DFT results

Sc5CuIn3 (P6_3/mcm) | r2SCAN | DOS at EF 0.77 per eV per atom
CdZnSi2P4 (I-4) | r2SCAN | band center ε_3p − E_VBM of occupied P states -2.90 eV
YHBrI (R3m) | r2SCAN+D3(BJ) | calculated Eg 3.53 eV
Rh4Zn3Ge (R-3m) | r2SCAN | reflectance at a wavelength of 450 nm 51 % | reflectance at a wavelength of 550 nm 51 % | reflectance at a wavelength of 633 nm 49 % | reflectance at a wavelength of 650 nm 49 %
Pm-3m VRh3(100) on Cmcm Gd3NbO7(010) | r2SCAN+rVV10 | minimum distance across the interface d_min 1.71 Å | interface dipole barrier 0.50 eV
Ho2SbO2 (I4/mmm) | r2SCAN | reflectance at a wavelength of 450 nm 13 % | reflectance at a wavelength of 550 nm 44 % | reflectance at a wavelength of 633 nm 65 % | reflectance at a wavelength of 650 nm 66 %
hexagonal Ti2AlN(0001)/orthorhombic GeAsSe(001) | r2SCAN+rVV10 with HSE06 band edges (remark: this method failed a lab check: a barrier's change between two metals on one substrate) | n-type Schottky barrier 1.18 eV | p-type Schottky barrier 1.10 eV
Zn5SeTe4 (I-4m2) | HSE06 | calculated direct gap Eg,dir 2.023 eV
Y2Au2Ga3 (C2/m) | r2SCAN | DOS at EF 0.30 per eV per atom
Cs2AgNdI6 (P-3m1) | r2SCAN+rVV10 (remark: 4f levels left out) | convex hull distance ΔE_hull 5 meV atom⁻¹ | volumetric mass density 4.95 g/cm³ | DFT+SOC formation energy -1.440 eV atom⁻¹
RbSnAs (P3m1) | r2SCAN+rVV10 | conduction-band effective mass 0.13 m0
Na4Sm3BiSe8 (R-3m) | HSE06 (remark: 4f levels left out) | calculated Eg 2.76 eV